DFT results

crystal & space group & functional & result \\
\hline
Y$_{12}$Pd$_{6}$Al intermetallic & Im$\bar{3}$ & r2SCAN & ε$_{2}$ at 0.5 eV excluding the intraband (Drude) term 57; ε$_{2}$ at 0.75 eV excluding the intraband (Drude) term 43; ε$_{2}$ at 1 eV excluding the intraband (Drude) term 44; ε$_{2}$ at 1.25 eV excluding the intraband (Drude) term 38; ε$_{2}$ at 1.5 eV excluding the intraband (Drude) term 25; ε$_{2}$ at 2 eV excluding the intraband (Drude) term 18 \\
Ag6In & R-3 & r2SCAN & ε$_{2}$ at 3 eV excluding the intraband (Drude) term 5.6; ε$_{2}$ at 5 eV excluding the intraband (Drude) term 3.5 \\
Y$_{2}$Pd$_{2}$Pt$_{4}$P (yttrium palladium platinum phosphide) & I4/mmm & r2SCAN & ε$_{2}$ at 3 eV excluding the intraband (Drude) term 11; ε$_{2}$ at 5 eV excluding the intraband (Drude) term 8.2 \\
Hf$_{4}$AlSi$_{4}$ (hafnium aluminum silicide) & C2/m & r2SCAN & ε$_{2}$ at 3 eV excluding the intraband (Drude) term 17; ε$_{2}$ at 5 eV excluding the intraband (Drude) term 14 \\
YHfCu intermetallic & I4/mmm & r2SCAN & ε$_{2}$ at 0.5 eV excluding the intraband (Drude) term 34; ε$_{2}$ at 0.75 eV excluding the intraband (Drude) term 39; ε$_{2}$ at 1 eV excluding the intraband (Drude) term 40; ε$_{2}$ at 1.25 eV excluding the intraband (Drude) term 36; ε$_{2}$ at 1.5 eV excluding the intraband (Drude) term 22; ε$_{2}$ at 2 eV excluding the intraband (Drude) term 17 \\
Sc$_{5}$TeSe$_{5}$ & C2/m & r2SCAN & ε$_{2}$ at 0.5 eV excluding the intraband (Drude) term 33; ε$_{2}$ at 0.75 eV excluding the intraband (Drude) term 9.1; ε$_{2}$ at 1 eV excluding the intraband (Drude) term 4.9; ε$_{2}$ at 1.25 eV excluding the intraband (Drude) term 3.5; ε$_{2}$ at 1.5 eV excluding the intraband (Drude) term 2.9; ε$_{2}$ at 2 eV excluding the intraband (Drude) term 1.5 \\
CaY2 & P-3m1 & r2SCAN & ε$_{2}$ at 3 eV excluding the intraband (Drude) term 5.9; ε$_{2}$ at 5 eV excluding the intraband (Drude) term 2.6 \\
HgSe (mercury selenide) & P4$_{2}$/mnm & r2SCAN+rVV10 & ε$_{2}$ at 3 eV excluding the intraband (Drude) term 6.8; ε$_{2}$ at 5 eV excluding the intraband (Drude) term 4.4 \\
TmCd$_{2}$ intermetallic & P6/mmm & r2SCAN & ε$_{2}$ at 3 eV excluding the intraband (Drude) term 12; ε$_{2}$ at 5 eV excluding the intraband (Drude) term 6.1 \\
BaSr2Ge4 & Immm & r2SCAN & ε$_{2}$ at 3 eV excluding the intraband (Drude) term 13; ε$_{2}$ at 5 eV excluding the intraband (Drude) term 6.8 \\
La2NiP2 & P63/mmc & r2SCAN & ε$_{2}$ at 0.5 eV excluding the intraband (Drude) term 4.0; ε$_{2}$ at 0.75 eV excluding the intraband (Drude) term 6.5; ε$_{2}$ at 1 eV excluding the intraband (Drude) term 17; ε$_{2}$ at 1.25 eV excluding the intraband (Drude) term 12; ε$_{2}$ at 1.5 eV excluding the intraband (Drude) term 12; ε$_{2}$ at 2 eV excluding the intraband (Drude) term 17 \\
LaPdAu$_{4}$ intermetallic & P$\bar{6}$m2 & r2SCAN & ε$_{2}$ at 0.5 eV excluding the intraband (Drude) term 98; ε$_{2}$ at 0.75 eV excluding the intraband (Drude) term 59; ε$_{2}$ at 1 eV excluding the intraband (Drude) term 34; ε$_{2}$ at 1.25 eV excluding the intraband (Drude) term 21; ε$_{2}$ at 1.5 eV excluding the intraband (Drude) term 12; ε$_{2}$ at 2 eV excluding the intraband (Drude) term 13 \\
SrAu$_{3}$Al$_{2}$ intermetallic & Cmcm & r2SCAN & ε$_{2}$ at 3 eV excluding the intraband (Drude) term 10; ε$_{2}$ at 5 eV excluding the intraband (Drude) term 5.1 \\
Ni$_{3}$C (nickel carbide) & R$\bar{3}$c & r2SCAN & ε$_{2}$ at 3 eV excluding the intraband (Drude) term 14; ε$_{2}$ at 5 eV excluding the intraband (Drude) term 8.0 \\
TiTa$_{5}$C$_{6}$ (titanium tantalum carbide) & C2/m & r2SCAN & ε$_{2}$ at 3 eV excluding the intraband (Drude) term 6.9; ε$_{2}$ at 5 eV excluding the intraband (Drude) term 12 \\
Ba$_{2}$RhZn$_{2}$ intermetallic & C2/m & r2SCAN & ε$_{2}$ at 0.5 eV excluding the intraband (Drude) term 48; ε$_{2}$ at 0.75 eV excluding the intraband (Drude) term 33; ε$_{2}$ at 1 eV excluding the intraband (Drude) term 25; ε$_{2}$ at 1.25 eV excluding the intraband (Drude) term 22; ε$_{2}$ at 1.5 eV excluding the intraband (Drude) term 20; ε$_{2}$ at 2 eV excluding the intraband (Drude) term 16 \\
Ca$_{4}$Ag$_{5}$Au$_{2}$ intermetallic & P2/m & r2SCAN & ε$_{2}$ at 3 eV excluding the intraband (Drude) term 4.4; ε$_{2}$ at 5 eV excluding the intraband (Drude) term 3.9 \\
MgSc3Hf2N6 & C2/m & r2SCAN & ε$_{2}$ at 0.5 eV excluding the intraband (Drude) term 1.8; ε$_{2}$ at 0.75 eV excluding the intraband (Drude) term 2.3; ε$_{2}$ at 1 eV excluding the intraband (Drude) term 1.1; ε$_{2}$ at 1.25 eV excluding the intraband (Drude) term 0.33; ε$_{2}$ at 1.5 eV excluding the intraband (Drude) term 0.16; ε$_{2}$ at 2 eV excluding the intraband (Drude) term 0.26 \\
CaPt$_{2}$AlSi (calcium platinum aluminum silicide) & I$\bar{4}$m2 & r2SCAN & ε$_{2}$ at 0.5 eV excluding the intraband (Drude) term 72; ε$_{2}$ at 0.75 eV excluding the intraband (Drude) term 50; ε$_{2}$ at 1 eV excluding the intraband (Drude) term 21; ε$_{2}$ at 1.25 eV excluding the intraband (Drude) term 27; ε$_{2}$ at 1.5 eV excluding the intraband (Drude) term 30; ε$_{2}$ at 2 eV excluding the intraband (Drude) term 13 \\
Nb$_{6}$CP$_{2}$ & P2$_{1}$/c & r2SCAN & ε$_{2}$ at 0.5 eV excluding the intraband (Drude) term 92; ε$_{2}$ at 0.75 eV excluding the intraband (Drude) term 62; ε$_{2}$ at 1 eV excluding the intraband (Drude) term 48; ε$_{2}$ at 1.25 eV excluding the intraband (Drude) term 37; ε$_{2}$ at 1.5 eV excluding the intraband (Drude) term 32; ε$_{2}$ at 2 eV excluding the intraband (Drude) term 25 \\
Pt2Zn11 & I-43m & r2SCAN & ε$_{2}$ at 3 eV excluding the intraband (Drude) term 19; ε$_{2}$ at 5 eV excluding the intraband (Drude) term 6.2 \\
ScPd3Ga2 & P63/mmc & r2SCAN & ε$_{2}$ at 3 eV excluding the intraband (Drude) term 14; ε$_{2}$ at 5 eV excluding the intraband (Drude) term 6.1 \\
Ti3NbFe4 & P4/mmm & r2SCAN & ε$_{2}$ at 3 eV excluding the intraband (Drude) term 20; ε$_{2}$ at 5 eV excluding the intraband (Drude) term 9.7 \\
ordered CaMg$_{0.25}$Zn$_{0.75}$ & R$\bar{3}$m & r2SCAN & ε$_{2}$ at 3 eV excluding the intraband (Drude) term 5.6; ε$_{2}$ at 5 eV excluding the intraband (Drude) term 2.6 \\